Calculated properties

a-Si₀.₈₁₄N₀.₁₈₆:H (30 at.% H, 2.088 g/cc) by r2SCAN+rVV10 (remark: a learned potential made the glass; this method failed its lab check; its conductivities tend to be low) → vibrational thermal conductivity at 100 K in the Allen–Feldman model 0.326 W/(m·K), vibrational thermal conductivity at 150 K in the Allen–Feldman model 0.426 W/(m·K), vibrational thermal conductivity at 200 K in the Allen–Feldman model 0.487 W/(m·K), vibrational thermal conductivity at 250 K in the Allen–Feldman model 0.525 W/(m·K), vibrational thermal conductivity at 400 K in the Allen–Feldman model 0.582 W/(m·K), vibrational thermal conductivity at 500 K in the Allen–Feldman model 0.599 W/(m·K)
SrBiS2F (P4/nmm), holes by HSE06 + spin-orbit coupling → thermopower at 300 K for a doping level of 1e+18 cm⁻³ 532 μV/K, thermopower at 300 K for a doping level of 1e+19 cm⁻³ 333 μV/K, thermopower at 300 K for a doping level of 1e+20 cm⁻³ 127 μV/K, thermopower at 300 K for a doping level of 1e+21 cm⁻³ 19 μV/K
TiHf2NbO8 (Cm), +2.4% uniaxial strain along [001] by SevenNet-l3i5 (machine-learned potential) → cell volume per atom 13.6 Å³ per atom
La₃CuSiS₇ (P6₃), (101̄0) face, S-terminated, with S and La beneath, from the bulk band edges by r2SCAN → CBM depth below vacuum 3.57 eV
KAuC2N2 (R-3m) by PET-OMAD-S (machine-learned potential) → elastic stiffness constant C44 7.37 GPa, ν_H 0.255
chalcopyrite MgSiAs2 (I-42d), Li on Mg's site by r2SCAN, against HSE06's band edges → min(E_T − E_V, E_C − E_T) for the deepest defect level 0.04 eV, E_A − E_V of the dopant 0.04 eV
Ca₁₂Co₇FeO₂₄ (calcium cobalt iron oxide) (P2) by HSE06 → calculated E_gap 2.59 eV
GdAgSe₂ (gadolinium silver selenide) (I4₁md) by r2SCAN+rVV10 and PBEsol (remark: has imaginary modes) → electronic contribution to the dielectric constant 12.1, refraction index 3.47, birefringence 0.427, reflectance R (hν < E_g) 0.306, electronic polarizability 18.5 Å³ per formula unit, largest ω_LO among the polar modes 206 cm⁻¹